cubic Y$_6$ScSe$_8$ (space group Fm-3m) by r²SCAN+rVV10 → reflectance at 450 nm 9 %, reflectance at 550 nm 11 %, reflectance at 633 nm 26 %, reflectance at 650 nm 33 %